According to r2SCAN with HSE06 band edges, Fe on the Ti site in BaTi2O5 [Pnma] (direct coordinates 0.27 0.25 0.9, Wyckoff symbol 4c) has a number of unpaired electrons in the +3 charge state of 1, a number of unpaired electrons in the +1 charge state of 3, a number of unpaired electrons in the 0 charge state of 4, a number of unpaired electrons in the -1 charge state of 5 and a number of unpaired electrons in the -2 charge state of 4.
At the r2SCAN with HSE06 band edges level, F on the O site in K7BaY2B15O30 [R32] (18f site at (0.04, 0.15, 0.63)) shows a number of unpaired electrons in the +1 charge state of 0.00, a number of unpaired electrons in the 0 charge state of 1 and a number of unpaired electrons in the -1 charge state of 0.00.